DFT results

Crystal, Symmetry, Case, Theory, "Mean lattice thermal conductivity at 300 K by the Boltzmann equation in r2SCAN, with one element's mass changed [W/(m K)]", "Lattice thermal conductivity in its best direction at 300 K by the Boltzmann equation in r2SCAN, with one element's mass changed [W/(m K)]", "Lattice thermal conductivity in its worst direction at 300 K by the Boltzmann equation in r2SCAN, with one element's mass changed [W/(m K)]", "Ratio of the best direction's lattice thermal conductivity to the worst's at 300 K by the Boltzmann equation in r2SCAN, with one element's mass changed", "Mean lattice thermal conductivity with one isotope of each element at 300 K by the Boltzmann equation in r2SCAN, with one element's mass changed [W/(m K)]", "Mean width of the phonons, as a share of their frequency, at 300 K by the Boltzmann equation in r2SCAN, with one element's mass changed [%]"
BeMgSe₂, No. 122, "temperature: 300, mass of: Se, mass: 16.7", "Boltzmann equation in r2SCAN+rVV10, with Se's mass set to 16.7", 20.31, 21.23, 18.46, 1.15, 21.55, 0.62